When monoclinic KBiTe2O8 (No. 15) is calculated with DFT (r2SCAN), the magnitude of the Bi quadrupole coupling constant is 91.0 MHz, the highest pure quadrupole resonance frequency of bismuth is 14.8 MHz, the EFG Vzz (Te) is 12.1 ×10²¹ V/m² and the EFG asymmetry parameter η at the Te site is 0.86.

We ran DFT (r2SCAN) on monoclinic Ir3Ge4 (No. 12) and found that its unscreened intraband plasma energy is 4.36 eV, its minimum unscreened plasma energy over polarizations is 2.95 eV, its lowest volume plasmon energy Ep is 20.31 eV, its solar absorptance αs (opaque) is 53 %, its luminous transmittance T_lum for a 10 nm thin film is 28 % and its width of the hyperbolic frequency range is 0.00 eV.

Experimentally, AgGaS2 (I-42d) has a band gap of 2.76 eV (chalcopyrite). When chalcopyrite AgGaS2 (I-42d) is calculated with r2SCAN-L, the calculated band gap Eg is 1.33 eV.

We ran DFT (r2SCAN) on MgZrPt (Pnma) and found that its Zr 4d electron count per atom (filled states) is 3.3, its occupied Zr 4d band centre relative to EF is -2.46 eV, its Pt 5d electron count per atom (filled states) is 9.0 and its occupied Pt 5d band centre relative to EF is -3.93 eV.

We ran r2SCAN+rVV10 on monoclinic Cs2Ag2SrBr6 (No. 12) and found that its avg. Bader charge (Cs) is 0.86 e, its avg. Bader charge (Ag) is 0.46 e, its avg. Bader charge (Sr) is 1.58 e and its avg. Bader charge (Br) is -0.70 e.

We ran DFT (r2SCAN) on tetragonal MgAgIn2 (No. 139) and found that its ΔEf is -0.10 eV atom⁻¹.

When triclinic Rb2GeBr3Cl2I (No. 1) is calculated with DFT (PBEsol), the reflectance R at λ = 589 nm is 12.87 %, the n(589 nm) is 1.964, the n(193 nm) is 2.276 and the imaginary refractive index (193 nm) is 0.958.

When the vacancy-Cd pair (v_{Ga}–Cd_{Ga}) in hexagonal GaN is calculated with DFT (r2SCAN) (remark: Cd_Ga–v_Ga can rearrange into a lower defect), the metastable (1-/2-) thermodynamic transition level above the valence band edge is 1.26 eV.

When tetragonal BVO4 (No. 141) is calculated with DFT (r2SCAN), the lowest ω_opt(Γ) (< 0 if imaginary) is 147.1 1/cm, the mean κ_lat (T = 300 K) is 36.28 W m-1 K-1, the basal-plane (⊥ c) lattice thermal conductivity at T = 300 K is 32.07 W m-1 K-1 and the mean κ_lat of the monoisotopic crystal at T = 300 K is 36.51 W m-1 K-1.

We ran DFT (r2SCAN) on tetragonal MgAu2 (No. 139) and found that its C11 is 107 GPa, its C12 is 102 GPa, its C13 is 103 GPa, its C33 is 169 GPa, its C44 is 45.3 GPa and its C66 is 57.1 GPa.

When amorphous B55C28H17 at 2.052 g/cm³ is calculated with r2SCAN+rVV10 (remark: a learned potential made the glass), the pressure in the simulation cell is 0.2 GPa.

We ran r2SCAN+rVV10 and r2SCAN on tetragonal CuGa2AsTe2 (No. 119) and found that its electron Fröhlich parameter αe is 0.052, its electron polaron binding energy is 1.5 meV, its conduction-band polaron mass is 0.052 m₀, its hole Fröhlich coupling constant is 0.127, its polaron binding energy for holes is 3.6 meV and its m_pol (holes) is 0.31 m₀.

We ran r2SCAN+rVV10 on monoclinic NaAg2ICl8 (No. 10) and found that its EFG Vzz (I) is -183 ×10²¹ V/m², its EFG asymmetry parameter η at the I site is 0.02, its magnitude of the I quadrupole coupling constant is 3040 MHz and its highest pure quadrupole resonance frequency of iodine is 912 MHz.

We ran DFT (r2SCAN) on tetragonal BaAuGe3 (No. 107) and found that its electronic DOS at the Fermi energy is 0.23 per eV per atom.

We ran DFT (r2SCAN) on hexagonal Ta3GeB2 (No. 194) and found that its lightness in the CIE L*a*b* color space is 77, its redness (a*) is 1, its b* (CIELAB color) is 3 and its colour coordinate C* (CIELAB) is 4.

We ran rSCAN on cubic VIr3 (No. 221) (uniaxially strained by +3% along [001], zero transverse strain) and found that its N(E) within ~0.2 eV of EF is 0.506 states/eV per atom and its ⟨vF⟩ is 4.995 10⁵ m/s.

We ran DFT (r2SCAN) on CsCuMgF6 (Imma) and found that its energy above the convex hull is 0.0 meV atom⁻¹, its atomisation energy per atom is 4.06 eV atom⁻¹ and its calculated density is 4.20 g/cc.

When triclinic AgBiFe2O6(O2) (No. 1) is calculated with DFT (r2SCAN), the net spin moment with SOC is 2.00 μB per formula unit.

We ran DFT (r2SCAN) on Ba2Au4ZnSn3 (P-4m2) and found that its lightness in the CIE L*a*b* color space is 81, its redness (a*) is -3, its b* (CIELAB color) is 6 and its colour coordinate C* (CIELAB) is 7.

When AlSbO4 (I41md) is calculated with DFT (r2SCAN), the average electron effective mass is 0.33 m₀.

We ran DFT (r2SCAN) on orthorhombic Zr3PtC (No. 63) and found that its absorptive part of the interband relative permittivity at 3 eV is 9.0 and its absorptive part of the interband relative permittivity at 5 eV is 11.

When hexagonal TiVSi4 (No. 181) is calculated with derived from the RPA on the volume (on r2SCAN's orbitals), the density calculated in the random-phase approximation is 4.35 g/cc.

We ran DFT (r2SCAN) on cubic Rh2Zr2O7 (No. 227) and found that its avg. Bader charge (Rh) is 1.36 e, its avg. Bader charge (Zr) is 2.69 e and its avg. Bader charge (O) is -1.16 e.

We ran PET-MAD-S 1.6 (machine-learned potential) on triclinic YAlIn2F8 (No. 2) and found that its bulk modulus K is 28 GPa.